SrAl2O4 (P63), Cr on Al's site, site 6c at 0.02 0.34 0.31
functional: r2SCAN with HSE06 band edges
transition level below conduction band (+3/+2): 5.45 eV
transition level above valence band (+2/+1): 1.46 eV
transition level below conduction band (+2/+1): 4.37 eV
transition level above valence band (+1/0): 3.54 eV
transition level below conduction band (+1/0): 2.29 eV

4H-SiC (P63mc), interstitial Na
functional: HSE06
transition level below conduction band (+1/0): 0.05 eV

Hf2TeS6 (C2/m), Hf vacancy
functional: HSE06
transition level below conduction band (+4/0): 1.10 eV
transition level above valence band (0/-4): 1.36 eV
transition level below conduction band (0/-4): 0.39 eV

Ba₄MgSi₂N₆ (Fddd, No. 70), C on the N site, 16f (0.12, 0.51, 0.12)
functional: r2SCAN with HSE06 band edges
transition level below conduction band (+1/0): 2.21 eV
transition level above valence band (0/-1): 1.20 eV
transition level below conduction band (0/-1): 1.35 eV

weberite-type Ca₂Sb₂O₇, Ca antisite on the Sb site, crystallographic site 4d, (x, y, z) = (0.25, 0.25, 0.75)
functional: HSE06
remark: further charges may be stable
transition level below conduction band (-1/-2): 2.44 eV
transition level above valence band (-2/-3): 1.46 eV
transition level below conduction band (-2/-3): 2.32 eV

K2(OH)Br (P21/m), Se on Br's site
functional: r2SCAN with HSE06 band edges
transition level below conduction band (+3/+2): 4.72 eV
transition level above valence band (+2/0): 1.14 eV
transition level below conduction band (+2/0): 4.03 eV
transition level above valence band (0/-1): 2.45 eV
transition level below conduction band (0/-1): 2.72 eV

cubic BaF₂ (Fm-3m, No. 225), Mn on the Ba site
functional: r2SCAN with HSE06 band edges
transition level below conduction band (+3/+2): 8.59 eV
transition level above valence band (+2/+1): 2.87 eV
transition level below conduction band (+2/+1): 5.90 eV
transition level above valence band (+1/0): 3.67 eV
transition level below conduction band (+1/0): 5.09 eV

Rb₂GeS₃ (C2/m, No. 12), missing Ge atom
functional: HSE06
transition level below conduction band (+2/+1): 2.74 eV
transition level above valence band (+1/0): 0.76 eV
transition level below conduction band (+1/0): 2.63 eV
transition level above valence band (0/-2): 2.85 eV
transition level below conduction band (0/-2): 0.54 eV